Benchmark for rock-salt LiI

Entropy at 300 K. Calculations give 83.52 J/(K mol LiI) with PET-OMAD-S (machine-learned potential), 80.42 J/(K mol LiI) with DFT (LDA) and 82.82 J/(K mol LiI) with DFT-PBEsol. Experiment gives 85.7 J/(mol K) (standard entropy, 298 K).

Density. Calculations give 4.19 g/cm³ with r2SCAN+rVV10, 4.324 g/cm³ with DFT-PBEsol, 4.075 g/cm³ with DFT-PBE, 4.14 g/cm³ with r2SCAN+D4, 4.127 g/cm³ with DFT-r2SCAN and 4.11 g/cm³ with DFT-HSE06. In the lab it is 4.061 g/cm³ (NaCl structure, 298 K, X-ray density, X-ray diffraction).

Cohesive energy. Calculations give 2.78 eV/atom with DFT-r2SCAN, 2.89 eV/atom with diffusion Monte Carlo on cohesion (with LDA's fixed nodes), 2.66 eV/atom with DFT-PBE, 2.94 eV/atom with AFQMC on cohesion (with the RPA's size correction), 2.9 eV/atom with r2SCAN+rVV10 and 2.72 eV/atom with the RPA on formation and cohesion (on r2SCAN's orbitals). In the lab it is 536.62 kJ/mol, or 2.7808 eV per atom (standard enthalpy of atomisation at 298 K), 2.77 eV per atom (NaCl structure), 130 kcal/mol, or 2.82 eV per atom (heat of vaporization) and 128 kcal/mol, or 2.78 eV per atom (six-coordinate structure).

TO phonon. Calculations give 131 cm⁻¹ with PET-MAD, harmonic, on a structure that the potential relaxed and DFT didn't, 156 cm⁻¹ with PET-OMAD, harmonic, on a structure that the potential relaxed and DFT didn't and 121 cm⁻¹ with PET-OMat, harmonic, on a structure that the potential relaxed and DFT didn't. In the lab it is 144 cm⁻¹ (NaCl structure) and 141.6 cm⁻¹ (300 K).

C44. Calculations give 15.2 GPa with PBE0, 14.76 GPa with PET-OMAD-S (machine-learned potential), 17.04 GPa with PBE+D3(BJ), 15.43 GPa with DFT-r2SCAN, 16.9 GPa with MS2, 14.31 GPa with DFT-PBE, 16.8 GPa with r2SCAN+D3, 15.1 GPa with rVV10, 15.5 GPa with optB86b-vdW, 15.1 GPa with DFT-HSE06, 16.89 GPa with DFT (LDA), 16.2 GPa with r2SCAN+D4, 17 GPa with PBE+D3 and 15.07 GPa with DFT-PBEsol. Measurements give 13.5 GPa (single crystal, 298 K), 14 GPa (rocksalt, 298 K, room-temperature data) and 14.07 GPa (NaCl type, single crystal, 295 K).

Young's modulus. Calculations give 33.9 GPa with r2SCAN0, 31.8 GPa with DFT-HSE06, 46.5 GPa with revPBE+D3, 35.6 GPa with r2SCAN+D4, 32.4 GPa with PBE0, 36.5 GPa with optB86b-vdW, 36.99 GPa with DFT-PBEsol, 34 GPa with DFT-r2SCAN, 36.48 GPa with PET-MAD-S 1.6 (machine-learned potential), 34 GPa with rVV10, 30.92 GPa with DFT-PBE, 37.3 GPa with r2SCAN+rVV10, 24.9 GPa with RPBE and 42.14 GPa with DFT (LDA). In the lab it is 27.45 GPa (NaCl structure, polycrystal, 298 K, Voigt-Reuss-Hill average of single-crystal constants, from single-crystal elastic constants).